Calculated properties

Ca4MgRu (space group C2/c) | DFT-r2SCAN | states at the Fermi level per eV per atom of its element (Ca 3d) 0.47 | states at the Fermi level per eV per atom of its element (Ru 4d) 0.77
WMoC (space group P21/c) | DFT-r2SCAN | states at the Fermi level per eV per atom of its element (W 5d) 0.58 | states at the Fermi level per eV per atom of its element (Mo 4d) 0.77 | states at the Fermi level per eV per atom of its element (C 2p) 0.092
BaPtInSn2 (space group Imm2) | DFT-r2SCAN | states at the Fermi level per eV per atom of its element (Ba 5d) 0.37 | states at the Fermi level per eV per atom of its element (Pt 5d) 0.21 | states at the Fermi level per eV per atom of its element (In 5s) 0.12 | states at the Fermi level per eV per atom of its element (In 5p) 0.35 | states at the Fermi level per eV per atom of its element (Sn 5s) 0.057 | states at the Fermi level per eV per atom of its element (Sn 5p) 0.39
Y2NiP2 (space group P63/mmc) | DFT-r2SCAN | states at the Fermi level per eV per atom of its element (Y 4d) 0.43 | states at the Fermi level per eV per atom of its element (Ni 3d) 0.35 | states at the Fermi level per eV per atom of its element (P 3p) 0.091
Ca3Pd2Zn3 (space group Cmcm) | DFT-r2SCAN | states at the Fermi level per eV per atom of its element (Ca 3d) 0.47 | states at the Fermi level per eV per atom of its element (Pd 4d) 0.12 | states at the Fermi level per eV per atom of its element (Zn 3d) 0.006
Pd12Cu3Au (space group P4/mmm) | DFT-r2SCAN | states at the Fermi level per eV per atom of its element (Pd 4d) 1.39 | states at the Fermi level per eV per atom of its element (Cu 3d) 0.15 | states at the Fermi level per eV per atom of its element (Au 5d) 0.23
ordered Ta0.5Nb0.5 (space group Cmmm) | DFT-r2SCAN | states at the Fermi level per eV per atom of its element (Ta 5d) 1.18 | states at the Fermi level per eV per atom of its element (Nb 4d) 1.10
Eu2RhPdGa4 (space group Amm2) | DFT-r2SCAN | states at the Fermi level per eV per atom of its element (Eu 5d) 0.49 | states at the Fermi level per eV per atom of its element (Eu 4f) 1.02 | states at the Fermi level per eV per atom of its element (Rh 4d) 0.52 | states at the Fermi level per eV per atom of its element (Pd 4d) 0.18 | states at the Fermi level per eV per atom of its element (Ga 4s) 0.056 | states at the Fermi level per eV per atom of its element (Ga 4p) 0.47
In5Ga6 (space group C2/m) | DFT-r2SCAN | states at the Fermi level per eV per atom of its element (In 5s) 0.11 | states at the Fermi level per eV per atom of its element (In 5p) 0.26 | states at the Fermi level per eV per atom of its element (Ga 4s) 0.089 | states at the Fermi level per eV per atom of its element (Ga 4p) 0.32
NiHg4 (space group Im-3m) | DFT-r2SCAN | states at the Fermi level per eV per atom of its element (Ni 3d) 0.28 | states at the Fermi level per eV per atom of its element (Hg 5d) 0.004
Sr3Rh4Zn4 (space group I-43m) | DFT-r2SCAN | states at the Fermi level per eV per atom of its element (Sr 4d) 0.066 | states at the Fermi level per eV per atom of its element (Rh 4d) 0.13 | states at the Fermi level per eV per atom of its element (Zn 3d) 0.002
Sr6Ca3Ir (space group Cmcm) | DFT-r2SCAN | states at the Fermi level per eV per atom of its element (Sr 4d) 0.75 | states at the Fermi level per eV per atom of its element (Ca 3d) 0.59 | states at the Fermi level per eV per atom of its element (Ir 5d) 0.11
Ag5Si2S7 (space group Cc) | DFT-r2SCAN | states at the Fermi level per eV per atom of its element (Ag 4d) 0.58 | states at the Fermi level per eV per atom of its element (Si 3p) 0.054 | states at the Fermi level per eV per atom of its element (S 3p) 0.95
Ba3YZn4 (space group P4/mmm) | DFT-r2SCAN | states at the Fermi level per eV per atom of its element (Ba 5d) 0.75 | states at the Fermi level per eV per atom of its element (Y 4d) 1.05 | states at the Fermi level per eV per atom of its element (Zn 3d) 0.007
Ba3Cu2Au4 (space group C2/m) | DFT-r2SCAN | states at the Fermi level per eV per atom of its element (Ba 5d) 0.44 | states at the Fermi level per eV per atom of its element (Cu 3d) 0.053 | states at the Fermi level per eV per atom of its element (Au 5d) 0.038
Mn4NiAl5 (space group P4/mmm) | DFT-r2SCAN | states at the Fermi level per eV per atom of its element (Mn 3d) 0.51 | states at the Fermi level per eV per atom of its element (Ni 3d) 0.43 | states at the Fermi level per eV per atom of its element (Al 3p) 0.20